{"formula": "Cr2PbRb2O8", "sg": "R-3m", "case": "(01-12) slab, terminated by Rb over O and O, from the bulk band edges", "xc": "HSE06", "surface electron affinity [eV]": 2.23}